DFT results

Sc3P2 (scandium phosphide) (Pnma); r2SCAN; Sc 3d PDOS per atom integrated over occupied states 1.9; Sc 3d-band center vs. E_F (occupied states) -2.20 eV; P 3p PDOS per atom integrated over occupied states 4.1; P 3p-band center vs. E_F (occupied states) -3.54 eV
high-temperature BaSiO3; r2SCAN (remark: without LO-TO splitting); highest phonon wavenumber at q = 0 (without LO–TO splitting) 1036 cm^-1
ordered Ba0.5Sr1.5Zn (P4mm); r2SCAN; Ba 5p PDOS per atom integrated over occupied states 6.0; Ba 5p-band center vs. E_F (occupied states) -14.29 eV; Zn 3d PDOS per atom integrated over occupied states 10; Zn 3d-band center vs. E_F (occupied states) -7.10 eV
AgMgInS3 (silver magnesium indium sulfide) (Cc); HSEsol; enthalpy of formation -0.88 eV atom⁻¹
LaFeSi2 (lanthanum iron silicide) (P2_1/m); r2SCAN; magnetic moment per atom 0.00 Bohr magnetons per atom
Sc2MgZr (P4/mmm), (001) surface, ending in Sc over Zr; r2SCAN; workfunction 2.85 eV
Sr11In7 intermetallic (Fm-3m); r2SCAN; average Bader charge of Sr 1.19 e; average Bader charge of In -1.87 e
Al2Ga2P2AsSb (Pmm2); PBEsol; average volume per atom 22.9 Å3/atom
CaCo2SiP(100) surface (I4mm), 5.7 Å thin film; v2-sregTM; calculated electronic band gap 0.00 eV
Sr2Cu2ThSe5 (C2/m); r2SCAN+rVV10; Bader volume averaged over Sr sites 19.4 Å³; Bader volume averaged over Cu sites 14.4 Å³; Bader volume averaged over Th sites 21.2 Å³; Bader volume averaged over Se sites 31.5 Å³
CaAlB3O7 (Cmme), neutral V_Ca defect, 48-atom supercell, elemental reference states; LDA (remark: doubtful: it includes the strain energy of another functional's geometry); defect formation energy 10.95 eV
SnPb2O4 (tin lead oxide) (Pmc2_1); PBEsol; average volume per atom 18.0 Å3/atom
Ti4Ta2InC4Sb2 (P3m1), spin polarization neglected; r2SCAN; ρ 8.44 g/cc; cohesive energy per atom 6.32 eV atom⁻¹; total DOS at the Fermi energy 0.392 per eV per atom
C4H8N4O2 (P-1); r2SCAN+rVV10; energy above hull (E_hull) 66 meV/atom; cohesive energy per atom 4.58 eV atom⁻¹; ρ 1.56 g/cc
NbRh3Ge2 (niobium rhodium germanide) (P4/mmm); LAK; electronic density of states near the Fermi level (within about 0.2 eV) 0.767 states/eV per atom
Rb2TlVOF5 (I4mm); r2SCAN+U shifted to the HSE06 gap; n(0) 1.63; high-frequency relative permittivity 2.67; n(589 nm) 1.66; long-wavelength birefringence 0.132; Δn(589 nm) 0.143; Abbe coefficient 41
Rb2Pd3Se4 (rubidium palladium selenide) (Fddd); HSE06; high-frequency relative permittivity 6.63; real part of the refractive index 2.57; birefringence δ 0.383; sub-bandgap reflectance 0.194; α_e 36.7 Å³ per formula unit
Sc6P3TeS2 (C2/m); r2SCAN; elastic constant C46 -7.2 GPa
ordered TaTeSe1.5S1.5 (Pm), SL with (m, n) = (1, 1); HSE06; electronic density of states near the Fermi level (within about 0.4 eV) 0.223 states/eV per atom
RbPdAlF6 (rubidium palladium aluminum fluoride) (Pnma); HSE06; calculated electronic band gap 3.69 eV
Tl3Y(PO4)2 (P-3m1); r2SCAN; electron DOS effective mass 1.4 mₑ; N_C (300 K) 4.1e+19 cm^-3; ΔE to next CB 0.66 eV; hole effective mass m_h* 4.9 mₑ; valence band DOS mass 11 mₑ; effective valence band density of states (300 K) 9.6e+20 cm^-3
HoYCr2O8 (F222); r2SCAN+U; electron DOS effective mass 5.9 mₑ; N_C (300 K) 3.6e+20 cm^-3; separation between the lowest conduction band and the next one of the same spin 0.25 eV; exchange splitting between the conduction band minima of the two spin channels 0.65 eV; hole effective mass m_h* 5.5 mₑ; valence band DOS mass 7.7 mₑ
LaIrBiO6 (lanthanum iridium bismuth oxide) (P-31c); MS-B86bl; magnetic moment per atom 0.11 Bohr magnetons per atom
AgTiNbO5 (silver titanium niobium oxide) (Pnma); r2SCAN; magnetic moment per atom 0.00 Bohr magnetons per atom